Calculated properties

DFT (r2SCAN) predicts that rhombohedral Nb3Fe8Al (R3m, rhombohedral) has a cell volume V (hexagonal axes, Z = 3) of 479.5 Å³.
EAM (force field) predicts that tetragonal AgCuAl (I4mm, tetragonal) has a volume of the unit cell (6 atoms) of 94.07 Å³.
DFT (r2SCAN) predicts that UOs3Si2 (P6/mmm) has a unit-cell volume (Z = 1) of 97.26 Å³.
MACE-MPA-0 (machine-learned potential) gives cubic ordered Mg0.5Cd0.5 (Pm-3m, cubic) a volume of the unit cell (2 atoms) of 42.87 Å³.
r2SCAN+rVV10 gives raspite-type PbWO4 a volume of the conventional unit cell of 355.7 Å³ and a number of atoms in the cell of 24.
DFT (r2SCAN) gives YAlSi (I41md) a cell volume V (12 atoms) of 243.5 Å³.
PET-OMAD-S (machine-learned potential) predicts that orthorhombic FeS2 has a cell volume V (Z = 2) of 77.98 Å³.
GFN1-xTB (tight binding) predicts that r-BN (R3m) has a cell volume (hexagonal axes, Z = 3) of 55.46 Å³ and a volume per atom of 9.243 Å³.
hybrid DFT (HSE06) predicts that triclinic Ti7Ge16WO48 (P1, triclinic) has a volume of the conventional unit cell (72 atoms) of 933.1 Å³ and a volume per atom of 12.96 Å³.
DFT (r2SCAN) predicts that columbite MgNb2O6 has a unit-cell volume (Z = 4) of 408.6 Å³.
DFT (r2SCAN) predicts that hexagonal Ti6ZnSb (P-6m2, hexagonal) has a volume of the unit cell (8 atoms) of 135.4 Å³.
DFT (r2SCAN) gives NiRh3 (I4/mmm) a cell volume V of 104.6 Å³, a number of formula units Z of 2 and a volume per atom of 13.07 Å³.
DFT (PBEsol) gives orthorhombic ordered Mg0.5Cd0.5ScV (Cmmm, orthorhombic) a unit-cell volume of 223.1 Å³ and a number of atoms in the cell of 12.
r2SCAN+rVV10 gives orthorhombic LuSc2O3Cl3 (Pmmn, orthorhombic) a conventional cell volume of 344.5 Å³, a number of formula units Z of 2 and a volume per atom of 19.14 Å³.
PET-OMat-S (machine-learned potential) predicts that rhombohedral TaRh3 (R-3m, rhombohedral) has a cell volume (hexagonal axes) of 177.0 Å³, a number of formula units Z of 3 and a volume per atom of 14.75 Å³.
r2SCAN+rVV10 gives orthorhombic GdYbSe3 (Cmcm, orthorhombic) a volume of the conventional unit cell of 508.0 Å³ and a number of formula units Z of 4.
DFT (r2SCAN) predicts that Zr2B2N (R-3m) has a volume of the conventional unit cell (hexagonal axes, Z = 3) of 165.4 Å³.
DFT (r2SCAN) predicts that monoclinic SrCa4O5 (C2/m, monoclinic) has a volume of the conventional unit cell of 289.2 Å³ and a number of formula units Z of 2.
rigid-ion Morse (force field) predicts that orthorhombic ordered Ge0.5Sn0.5O2 (Cmmm, orthorhombic) has a cell volume V (12 atoms) of 127.6 Å³ and a volume per atom of 10.64 Å³.
PBE0 predicts that Li2PbHfF8 (I-4) has a volume of the unit cell (24 atoms) of 301.9 Å³.
PBE0 predicts that hexagonal LiIO3 has a volume of the unit cell of 135.5 Å³, a number of atoms in the cell of 10 and a volume per atom of 13.55 Å³.
DFT-LDA predicts that HfMoSi2 (Pmm2) has a conventional cell volume of 62.03 Å³, a number of formula units Z of 1 and a volume per atom of 15.51 Å³.
DFT (PBE) gives cubic TbS (Fm-3m, cubic) a conventional cell volume (Z = 4) of 171.3 Å³ and a volume per atom of 21.41 Å³.
DFT (r2SCAN) gives RhTaO4 (Cmm2) a volume of the unit cell (Z = 8) of 537.6 Å³ and a volume per atom of 11.20 Å³.